Crystal & Symmetry & Case & Method & Quadrupole splitting ΔE$_{Q}$ of Au [mm/s] \\
\hline
CuAuZnAl & F$\bar{4}$3m & Au-197 Mossbauer data & r2SCAN & 0.00 \\
TaCu4Au & F-43m & 197Au Mössbauer spectrum & r2SCAN & 0.00 \\